DFT results

Ba$_3$TaCuAs$_4$ (Pnma), temperature: 300 by self-consistent phonons (a learned potential corrected by r2SCAN, on DFT's structure as the potential relaxed it when warm) => static frequency of the softest supercell mode at 300 K from SCPH with an r2SCAN-corrected MLIP -3 1/cm, static ω of the softest cell-doubling phonon (T = 300 K, SCPH, r²SCAN-corrected ML potential) -3 1/cm, static frequency of the lowest Γ-point optical phonon at 300 K from SCPH with an r2SCAN-corrected potential 2 1/cm, SCPH static frequency of the lowest Γ-point optical mode (if polar) at 300 K with an r2SCAN-corrected MLIP 2 1/cm, anharmonicity score σ^A at 300 K from SCPH using an r2SCAN-corrected MLIP 0.23, equilibrium volume at 300 K (SCPH, r2SCAN-corrected MLIP) 31.51 Å3/atom
Sr$_2$La$_2$N$_3$H (R-3m), temperature: 300 by self-consistent phonons (a learned potential corrected by r2SCAN, on DFT's structure as the potential relaxed it when warm) => static frequency of the softest supercell mode at 300 K from SCPH with an r2SCAN-corrected MLIP -22 1/cm, static ω of the softest cell-doubling phonon (T = 300 K, SCPH, r²SCAN-corrected ML potential) -13 1/cm, static frequency of the lowest Γ-point optical phonon at 300 K from SCPH with an r2SCAN-corrected potential -22 1/cm, SCPH static frequency of the lowest Γ-point optical mode (if polar) at 300 K with an r2SCAN-corrected MLIP -22 1/cm, anharmonicity score σ^A at 300 K from SCPH using an r2SCAN-corrected MLIP 0.32, equilibrium volume at 300 K (SCPH, r2SCAN-corrected MLIP) 19.45 Å3/atom
SrAlSiH (P3m1), temperature: 300 by self-consistent phonons (a learned potential corrected by r2SCAN, on DFT's structure as the potential relaxed it when warm) => static frequency of the softest supercell mode at 300 K from SCPH with an r2SCAN-corrected MLIP 54 1/cm, static ω of the softest cell-doubling phonon (T = 300 K, SCPH, r²SCAN-corrected ML potential) 90 1/cm, static frequency of the lowest Γ-point optical phonon at 300 K from SCPH with an r2SCAN-corrected potential 149 1/cm, SCPH static frequency of the lowest Γ-point optical mode (if polar) at 300 K with an r2SCAN-corrected MLIP 149 1/cm, anharmonicity score σ^A at 300 K from SCPH using an r2SCAN-corrected MLIP 0.30, SCPH phonon free energy at 300 K using a machine-learned potential corrected to r2SCAN 42.6 meV/atom
PrAgCl$_4$ (P3), temperature: 300 by self-consistent phonons (a learned potential corrected by r2SCAN+rVV10, on DFT's structure as the potential relaxed it when warm) => static frequency of the softest supercell mode at 300 K from SCPH with an r2SCAN-corrected MLIP -17 1/cm, static ω of the softest cell-doubling phonon (T = 300 K, SCPH, r²SCAN-corrected ML potential) -17 1/cm, static frequency of the lowest Γ-point optical phonon at 300 K from SCPH with an r2SCAN-corrected potential -12 1/cm, SCPH static frequency of the lowest Γ-point optical mode (if polar) at 300 K with an r2SCAN-corrected MLIP -12 1/cm, σ^A (300 K, SCPH, r²SCAN+rVV10-corrected ML potential) 0.36, equilibrium volume at 300 K (SCPH, r2SCAN-corrected MLIP) 23.26 Å3/atom
PrO(NO$_3$) (Pcca), temperature: 300 by self-consistent phonons (a learned potential corrected by r2SCAN+rVV10, on DFT's structure as the potential relaxed it when warm) => static frequency of the softest supercell mode at 300 K from SCPH with an r2SCAN-corrected MLIP 36 1/cm, static ω of the softest cell-doubling phonon (T = 300 K, SCPH, r²SCAN-corrected ML potential) 36 1/cm, static frequency of the lowest Γ-point optical phonon at 300 K from SCPH with an r2SCAN-corrected potential 64 1/cm, SCPH static frequency of the lowest Γ-point optical mode (if polar) at 300 K with an r2SCAN-corrected MLIP 64 1/cm, σ^A (300 K, SCPH, r²SCAN+rVV10-corrected ML potential) 0.30, equilibrium volume at 300 K (SCPH, r2SCAN-corrected MLIP) 12.62 Å3/atom
MgAl2SnAs4 (I-4), temperature: 300 by self-consistent phonons (a learned potential corrected by r2SCAN, on DFT's structure as the potential relaxed it when warm) => static frequency of the softest supercell mode at 300 K from SCPH with an r2SCAN-corrected MLIP 42 1/cm, static ω of the softest cell-doubling phonon (T = 300 K, SCPH, r²SCAN-corrected ML potential) 56 1/cm, static frequency of the lowest Γ-point optical phonon at 300 K from SCPH with an r2SCAN-corrected potential 80 1/cm, SCPH static frequency of the lowest Γ-point optical mode (if polar) at 300 K with an r2SCAN-corrected MLIP 80 1/cm, anharmonicity score σ^A at 300 K from SCPH using an r2SCAN-corrected MLIP 0.19, equilibrium volume at 300 K (SCPH, r2SCAN-corrected MLIP) 25.20 Å3/atom
LiTaOCl$_4$ (C2/m), temperature: 300 by self-consistent phonons (a learned potential corrected by r2SCAN+rVV10, on DFT's structure as the potential relaxed it when warm) => static frequency of the softest supercell mode at 300 K from SCPH with an r2SCAN-corrected MLIP 26 1/cm, static ω of the softest cell-doubling phonon (T = 300 K, SCPH, r²SCAN-corrected ML potential) 26 1/cm, static frequency of the lowest Γ-point optical phonon at 300 K from SCPH with an r2SCAN-corrected potential 47 1/cm, SCPH static frequency of the lowest Γ-point optical mode (if polar) at 300 K with an r2SCAN-corrected MLIP 47 1/cm, σ^A (300 K, SCPH, r²SCAN-corrected MLIP, incl. zero-point motion) 0.32, equilibrium volume at 300 K (SCPH, r2SCAN-corrected MLIP) 21.16 Å3/atom
Cu2ScIrS4 (Pm), temperature: 300 by self-consistent phonons (a learned potential corrected by r2SCAN, on DFT's structure as the potential relaxed it when warm) => static frequency of the softest supercell mode at 300 K from SCPH with an r2SCAN-corrected MLIP 10 1/cm, static ω of the softest cell-doubling phonon (T = 300 K, SCPH, r²SCAN-corrected ML potential) 10 1/cm, static frequency of the lowest Γ-point optical phonon at 300 K from SCPH with an r2SCAN-corrected potential 24 1/cm, SCPH static frequency of the lowest Γ-point optical mode (if polar) at 300 K with an r2SCAN-corrected MLIP 24 1/cm, σ^A (300 K, SCPH, r²SCAN-corrected MLIP, incl. zero-point motion) 0.33, equilibrium volume at 300 K (SCPH, r2SCAN-corrected MLIP) 17.20 Å3/atom